Simulation summary

AuSnO(BO3) (space group Cmcm)
functional: r2SCAN+rVV10
magnetization M: 0.00 μ_B/atom

CrAsS4, sheet
functional: HSE06
magnetization M: 0.39 μ_B/atom

CaV3O8 (space group #12)
functional: r2SCAN+U
magnetization M: 0.08 μ_B/atom

NaSn5 (space group P-421m)
functional: r2SCAN
magnetization M: 0.00 μ_B/atom